Crystal; Symmetry; Functional; Result
Na2TlInBr4; Amm2; r²SCAN+rVV10; "Fröhlich α_e 3.05; large electron polaron binding energy 53.8 meV; binding energy of the large hole polaron 58.9 meV; average LO phonon energy 17 meV; static dielectric constant ε_0 in the Fröhlich polaron model 17.3"
magnesium orthotellurate (Mg3TeO6); R3, No. 146; r2SCAN; "Fröhlich α_e 1.79; large electron polaron binding energy 147.6 meV; average LO phonon energy 80 meV; electronic dielectric constant used for the polaron calculation 3.23; static dielectric constant ε_0 in the Fröhlich polaron model 9.0"
Ca2MgP2; Cmc21; r²SCAN+rVV10; "Fröhlich α_e 0.91; large electron polaron binding energy 36.7 meV; Fröhlich α_h 1.23; binding energy of the large hole polaron 50.3 meV; average LO phonon energy 40 meV; static dielectric constant ε_0 in the Fröhlich polaron model 14.4"
NaYCr2O8; I-4m2, No. 119; r2SCAN; "Fröhlich α_e 3.06; large electron polaron binding energy 171.5 meV; Fröhlich α_h 6.61; average LO phonon energy 54 meV; electronic dielectric constant used for the polaron calculation 3.61; static dielectric constant ε_0 in the Fröhlich polaron model 9.1"
LiSrP; P6_3/mmc, No. 194; r²SCAN+rVV10; "Fröhlich α_e 1.37; large electron polaron binding energy 47.2 meV; Fröhlich α_h 1.24; binding energy of the large hole polaron 42.5 meV; average LO phonon energy 34 meV; static dielectric constant ε_0 in the Fröhlich polaron model 19.4"
Be2BrF3; C2, No. 5; r2SCAN; "Fröhlich α_e 2.00; large electron polaron binding energy 166.2 meV; Fröhlich α_h 6.48; average LO phonon energy 81 meV; electronic dielectric constant used for the polaron calculation 2.13; static dielectric constant ε_0 in the Fröhlich polaron model 4.0"
LiZn2BO4; Pmn2_1, No. 31; r2SCAN; "Fröhlich α_e 1.48; large electron polaron binding energy 123.8 meV; Fröhlich α_h 3.51; binding energy of the large hole polaron 302.0 meV; electronic dielectric constant used for the polaron calculation 3.35; static dielectric constant ε_0 in the Fröhlich polaron model 8.1"